Calculated properties

At the LDA level, the (101) surface of MgRu2Al3 (space group P4/mmm) (11.7 Å film) shows a work function Φ of 4.12 eV.

According to r2SCAN+rVV10, the (11-20) surface of CsMo3Te3 (space group P63/m) has a work function Φ of 3.67 eV.